Computed values

Q: What does HSE06 give for hexagonal ZnKP(11-20) surface (space group P-6m2) (film thickness 8.1 Å)?
A: The γ_surf is 0.52 J m⁻².

Task: estimate the r2SCAN+rVV10 result for orthorhombic AgYCaTe2Se (space group Cmcm).
Answer: shear elastic modulus 23.8 GPa, Young's modulus (Y) 61.5 GPa, lateral contraction ratio ν 0.29, mass per unit volume 5.81 g/cm³, bulk modulus (K) 49.0 GPa and elastic anisotropy index Aᵁ 0.38

Task: estimate the r²SCAN result for hexagonal Sm2OSeF2 (space group P63/m).
Answer: F_vib(50 K) 43 meV per atom, F_vib(100 K) 40 meV per atom, F_vib(200 K) 26 meV per atom, F_vib(298 K) 2 meV per atom, F_vib(600 K) -111 meV per atom and F_vib(1000 K) -320 meV per atom

Task: estimate the HSE06 result for perovskite mercury titanate (space group R-3c).
Answer: enthalpy of formation -1.94 eV atom⁻¹

Q: What does r²SCAN give for monoclinic ZnAuAg3 (space group C2/m)?
A: The electronic density of states N(EF) with SO coupling is 0.26 per eV per atom.

Task: estimate the r²SCAN result for orthorhombic Cr3Mo2V (space group Cmmm).
Answer: average Bader volume of V 11.1 Å^3, average Bader volume of Mo 16.3 Å^3 and average Bader volume of Cr 12.2 Å^3

Q: What does r²SCAN give for orthorhombic FeV2Si (space group Ama2)?
A: The shear elastic modulus is 120 GPa, the Young's modulus (Y) is 293 GPa, the lateral contraction ratio ν is 0.22, the mass per unit volume is 6.40 g/cm³, the bulk modulus (K) is 176 GPa and the elastic anisotropy index Aᵁ is 0.11.

Q: What does r²SCAN give for rhombohedral GaV3Hf2 (space group R-3m)?
A: The interband imaginary permittivity ε″ at 3 eV is 16 and the interband imaginary permittivity ε″ at 5 eV is 7.8.